Q: What does MACE-MPA-0 (machine-learned potential) give for Ca4BiS2Br (space group No. 139)?
A: The unit cell volume is 443.9 Å³ and the number of formula units Z is 2.

Task: estimate the vdW-DF2 result for MnFeCo3Ni3 intermetallic (space group No. 12).
Answer: unit cell volume 191.3 Å³ and number of formula units Z 2

Q: What does rev-vdW-DF2 give for BiZnPTe (space group No. 166)?
A: The unit cell volume (hexagonal axes, Z = 6) is 626.9 Å³.

Task: estimate the rMS-RPBEl result for RbSnAs (rubidium tin arsenide) (space group No. 160).
Answer: unit cell volume (hexagonal axes, 9 atoms) 319.5 Å³

Q: What does DFT-LDA give for PbGaSnH (space group P3m1)?
A: The unit cell volume (Z = 1) is 79.50 Å³ and the volume per atom is 19.87 Å³.

Q: What does GFN1-xTB (tight binding) give for NbMoSe4 (niobium molybdenum selenide) (space group No. 187)?
A: The unit cell volume is 112.7 Å³ and the number of formula units Z is 1.

Q: What does rVV10 give for Nb2CSe2 (space group No. 166)?
A: The unit cell volume (hexagonal axes, Z = 3) is 269.3 Å³ and the volume per atom is 17.95 Å³.

Q: What does PET-OMat-S (machine-learned potential) give for CoZrP2 (space group P4/nmm)?
A: The unit cell volume is 115.2 Å³, the number of formula units Z is 2 and the volume per atom is 14.39 Å³.

Q: What does r2SCAN meta-GGA give for Ag2Au2Sb (space group P4/mbm)?
A: The unit cell volume is 197.9 Å³ and the number of formula units Z is 2.

Q: What does vdW-DF give for cubic CsSnI3 (space group Pm-3m)?
A: The unit cell volume is 260.9 Å³ and the number of atoms in the cell is 5.

Task: estimate the SOGGA11 result for Ba3PtO4 (barium platinum oxide) (space group No. 139).
Answer: unit cell volume (16 atoms) 297.0 Å³ and volume per atom 18.56 Å³

Q: What does BEEF-vdW give for Lu2SiS (space group No. 166)?
A: The unit cell volume (hexagonal axes, Z = 3) is 263.7 Å³.

Task: estimate the DFT (PBEsol) result for ZnB4Ge (space group Pmmm).
Answer: unit cell volume 56.73 Å³ and number of atoms in the cell 6

Task: estimate the r²SCAN+rVV10 result for LaRh3Ge2 (space group P6/mmm).
Answer: unit cell volume (Z = 1) 103.9 Å³ and volume per atom 17.32 Å³

Q: What does DFT (PBEsol) give for Hf3GeO8 (space group No. 121)?
A: The unit cell volume (Z = 2) is 257.4 Å³.

Q: What does SCAN+rVV10 give for YCu3P2 (yttrium copper phosphide) (space group No. 164)?
A: The unit cell volume is 87.64 Å³ and the number of atoms in the cell is 6.